Simulation summary

Task: estimate the DFT-r2SCAN result for As2CdRb4 (#166).
Answer: volume of the unit cell (hexagonal axes) 906.5 Å³ and number of formula units Z 3

Q: What does DFT-r2SCAN give for C3GeSi3Sn (#160)?
A: The volume of the unit cell (hexagonal axes) is 336.8 Å³, the number of atoms in the cell is 24 and the volume per atom is 14.03 Å³.

Q: What does DFT-PBEsol give for Cu9Ga2Zn (#123)?
A: The volume of the unit cell is 144.5 Å³ and the number of formula units Z is 1.

Task: estimate the DFT-PBEsol result for EuMg2Bi2 (P-3m1).
Answer: volume of the unit cell 150.3 Å³, number of atoms in the cell 5 and volume per atom 30.07 Å³

Task: estimate the r²SCAN+U result for RbCoO2 (P41212).
Answer: volume of the unit cell (Z = 4) 265.1 Å³

Q: What does DFT-r2SCAN give for laurionite (ClHOPb)?
A: The volume of the unit cell is 281.8 Å³ and the number of formula units Z is 4.

Q: What does r²SCAN+SOC give for BaPtZn (P-6m2)?
A: The volume of the unit cell is 78.17 Å³ and the number of atoms in the cell is 3.

Task: estimate the DFT-r2SCAN result for CsCl-type LiAg (Pm-3m).
Answer: volume of the unit cell (2 atoms) 31.26 Å³

Q: What does MEAM (force field) give for Al4CoNi3 (#123)?
A: The volume of the unit cell is 95.12 Å³, the number of atoms in the cell is 8 and the volume per atom is 11.89 Å³.

Q: What does MACE-MPA-0 (machine-learned potential) give for Cd2HgSe3 (#44)?
A: The volume of the unit cell (12 atoms) is 366.8 Å³.

Task: estimate the GFN1-xTB (tight binding) result for GeSi (#36).
Answer: volume of the unit cell 185.3 Å³ and number of formula units Z 4

Q: What does PET-OMat-S (machine-learned potential) give for Co5Al (P-62m)?
A: The volume of the unit cell (Z = 1) is 67.00 Å³.

Q: What does r²SCAN+U+rVV10 give for Cl8Mn3V (#166)?
A: The volume of the unit cell (hexagonal axes, 36 atoms) is 811.1 Å³.

Q: What does DFT-r2SCAN give for TiVN2 (P63/mmc)?
A: The volume of the unit cell (8 atoms) is 72.96 Å³.

Task: estimate the DFT-r2SCAN result for brannerite-type MgO6V2.
Answer: volume of the unit cell (18 atoms) 202.3 Å³

Q: What does DFT-r2SCAN give for Sr3N (R-3c)?
A: The volume of the unit cell (hexagonal axes, 24 atoms) is 903.6 Å³ and the volume per atom is 37.65 Å³.

Task: estimate the DFT-r2SCAN result for Sn2W (#70).
Answer: volume of the unit cell 1003 Å³, number of formula units Z 16 and volume per atom 20.89 Å³

Q: What does EAM (force field) give for B2 TiCu (Pm-3m)?
A: The volume of the unit cell (Z = 1) is 29.38 Å³.

Task: estimate the MACE-MPA-0 (machine-learned potential) result for MgCdSe2O8 (C2/m).
Answer: volume of the unit cell 336.5 Å³, number of formula units Z 2 and volume per atom 14.02 Å³

Q: What does DFT-r2SCAN give for K2NiSb2 (#65)?
A: The volume of the unit cell (10 atoms) is 301.5 Å³.

Q: What does DFT (LDA) give for AsCs2LiNa3P (#6)?
A: The volume of the unit cell is 229.2 Å³, the number of formula units Z is 1 and the volume per atom is 28.65 Å³.

Task: estimate the OFR2 result for Pt5CdP (P4/mmm).
Answer: volume of the unit cell 109.0 Å³ and number of formula units Z 1

Q: What does r²SCAN+U give for AlCo2LiO4 (#111)?
A: The volume of the unit cell is 87.36 Å³ and the number of atoms in the cell is 8.

Q: What does PBE+U give for MgMnO6Zr2 (#146)?
A: The volume of the unit cell (hexagonal axes) is 367.5 Å³ and the number of formula units Z is 3.